Calculated properties

[PBE+U] Ca2 Cr1 O6 P1 (space group Cmc21): volume of the conventional unit cell (Z = 4) = 548.0 Å³
[MACE-MPA-0 (machine-learned potential)] Co8 Nb1 (space group Immm): volume of the conventional unit cell (Z = 2) = 209.2 Å³
[r²SCAN] Ag1 In1 La3 (space group Cmcm): volume of the conventional unit cell = 631.6 Å³, number of formula units Z = 4, volume per atom = 31.58 Å³
[r²SCAN] As8 Co1 Fe3 (space group P2/m): volume of the conventional unit cell = 183.4 Å³, number of formula units Z = 1, volume per atom = 15.28 Å³
[r2SCAN+rVV10] Cs2 Fe1 H6 Ni1 (space group Fm-3m): volume of the conventional unit cell = 582.8 Å³, number of formula units Z = 4
[OFR2] Al1 V2 (space group I4/mmm): volume of the conventional unit cell (6 atoms) = 83.14 Å³
[SevenNet-l3i5+D3(BJ) (machine-learned potential)] Ag1 S2 Sc1 (space group R3m): volume of the conventional unit cell (hexagonal axes) = 243.6 Å³, number of formula units Z = 3, volume per atom = 20.30 Å³
[r2SCAN+U+rVV10] Ge1 O6 Ti2 (space group P42/mnm): volume of the conventional unit cell (Z = 2) = 180.4 Å³
[PBEsol] ordered PbZr0.5Hf0.5O3 (space group P4mm): volume of the conventional unit cell (10 atoms) = 142.1 Å³
[r²SCAN] ilmenite NaNbO3: volume of the conventional unit cell (hexagonal axes) = 384.1 Å³, number of formula units Z = 6
[PBEsol] In2Ga2As3Sb (space group Amm2): volume of the conventional unit cell = 429.7 Å³, number of formula units Z = 2, volume per atom = 26.86 Å³
[PBEsol] Li2TaNbSe6 (space group P4/m): volume of the conventional unit cell = 223.3 Å³, number of formula units Z = 1